Computed values

[r2SCAN+rVV10] Ag3RuI2Cl6 [C2/m, #12]: cell volume V (Z = 2) = 600.2 Å³
[r2SCAN+rVV10] CsNdS2 [P63/mmc, #194]: cell volume V (Z = 2) = 246.6 Å³